DFT results

r²SCAN+rVV10 gives Tm2MgSe4 spinel an energy separation ΔE to the next valence band of 0.00 eV.

r²SCAN+rVV10 predicts that yttrium indium selenide (YIn3Se6) (P21/m) has an energy separation ΔE to the next valence band of 0.23 eV.